Crystal & Symmetry & Case & Functional & Remark & Result \\
\hline
Hf$_2$Pm$_2$O$_7$ pyrochlore & - & - & r²SCAN & - & distance to the next valence band 0.00 eV \\
PbAlO$_5$As & C2/c & - & r²SCAN & - & distance to the next valence band 0.50 eV \\
distorted perovskite HfSrS$_3$ & - & - & r2SCAN+SOC & - & undoped Seebeck coefficient (a, 900 K) -626 μV/K; undoped Seebeck coefficient (b, 900 K) -655 μV/K; undoped Seebeck coefficient (c, 900 K) -444 μV/K \\
magnesium nickel silicide MgNi$_3$Si$_6$ & R$\bar{3}$m & - & r²SCAN & - & resistivity at 300 K 9.5 μΩ cm \\
hexagonal In$_2$Se$_3$(10$\bar{1}$0)/monazite-type LaVO$_4$(001) interface & - & - & r2SCAN+rVV10 with HSE06 band edges & - & valence offset (film less substrate) 2.77 eV; conduction offset (film less substrate) -0.483 eV \\
η-Ni$_3$Ti & P6$_3$/mmc & CB electrons & r2SCAN+SOC & The undoped crystal's own electrons and holes change the coefficient by 10 μV/K or more up to 10²¹ per cm³ at 300 K, up to 10²¹ at 600 K and up to 10²¹ at 900 K, and the second set's often at heavier doping and lower temperature too. Those values, of which some even have their sign reversed, hang on the overlap, and on giving electrons and holes the same relaxation time & Seebeck coefficient at 600 K (doping 1e+18 per cm³) 2 μV/K; Seebeck coefficient at 600 K (doping 1e+19 per cm³) 2 μV/K; Seebeck coefficient at 600 K (doping 1e+21 per cm³) -2 μV/K \\
ordered Ba$_{0.5}$Ca$_{1.5}$Zn & P4mm & - & r²SCAN & - & elastic constant (C11) 45.5 GPa; elastic constant (C12) 10.0 GPa; elastic constant (C13) 14.4 GPa; elastic constant (C33) 36.9 GPa; elastic constant (C44) 12.3 GPa; elastic constant (C66) 19.0 GPa \\
C$_{12}$H$_{11}$ClO$_4$S & P$\bar{1}$ & - & r2SCAN+rVV10 & - & mean Bader charge (C) 0.23 e; mean Bader charge (H) 0.10 e; mean Bader charge (O) -1.22 e; mean Bader charge (S) 1.38 e; mean Bader charge (Cl) -0.27 e \\
barium palladium phosphide BaPd$_2$P$_2$ & C2/m & pressurized to 3 GPa & GGA-PBEsol & doubtful & density of states within about 0.2 eV of the Fermi level 0.462 states/eV per atom \\
Pt-Hg-In compound Pt$_3$HgIn$_2$ & P4/mmm & under biaxial strain of +4.5% in the (001) plane & r²SCAN & - & density of states within about 0.2 eV of the Fermi level 0.392 states/eV per atom; mean in-plane stress, positive in tension 0.230 GPa \\
As$_2$Se$_3$ & C2/m & CB electrons & r2SCAN+SOC & The undoped crystal's own electrons and holes change the coefficient by 10 μV/K or more up to 10¹⁹ per cm³ at 900 K, and the second set's often at heavier doping and lower temperature too. Those values hang on the gap, and on giving electrons and holes the same relaxation time. r2SCAN usually makes a gap too narrow. HSE06 gives these bands a gap of 1.03 eV & highest power factor over relaxation time (300 K) 9.9 ×10¹⁰ W/(m K² s); highest power factor over relaxation time (600 K) 26 ×10¹⁰ W/(m K² s); highest power factor over relaxation time (900 K) 50 ×10¹⁰ W/(m K² s) \\
KHgSbBr6 & P312 & - & r2SCAN+rVV10 & - & volume 34.7 Å³ per atom \\
P63/mmc Zn(0001) on P63mc InN(0001)A & - & - & r2SCAN+rVV10 with HSE06 band edges & this method failed a lab check: a barrier's change between two metals on one substrate & electron barrier -0.66 eV; hole barrier 1.35 eV \\
barium zinc bismuth antimonide Ba$_4$Zn$_2$Bi$_3$Sb & Cm & - & HSE & - & volume 38.1 Å³ per atom \\
barium iridium oxide Ba$_3$Ir$_2$O$_9$ & R$\bar{3}$c & - & r²SCAN & - & energy above hull 0.0 meV/atom; cohesive energy 5.19 eV/atom; density 7.65 g/cm³; formation energy with spin-orbit coupling -1.921 eV/atom \\
W5Si3-type Cr$_5$Si$_3$ & - & - & revPBE & - & spin moment of Cr 0.00 μB; spin moment of Si 0.00 μB \\